First-principles data

monoclinic SrHfTe3 (C2/m, #12), at 300 K by r2SCAN+rVV10 -> median mean free path of heat carriers 25 nm, thermal-conductivity-weighted median phonon group velocity 1.5 km s⁻¹, median phonon lifetime (heat-carrying modes) 16 ps
Li3NbO4 (P2/c), at 300 K by r²SCAN -> median mean free path of heat carriers 19 nm, thermal-conductivity-weighted median phonon group velocity 4.3 km s⁻¹, median phonon lifetime (heat-carrying modes) 3.9 ps
monoclinic Na2CeS3 (C2/m, #12), at 300 K by r²SCAN -> median mean free path of heat carriers 17 nm, thermal-conductivity-weighted median phonon group velocity 2.3 km s⁻¹, median phonon lifetime (heat-carrying modes) 6.8 ps
Zn3WN4 (I-42m), at 600 K by r²SCAN -> median mean free path of heat carriers 69 nm, thermal-conductivity-weighted median phonon group velocity 2.9 km s⁻¹, median phonon lifetime (heat-carrying modes) 19 ps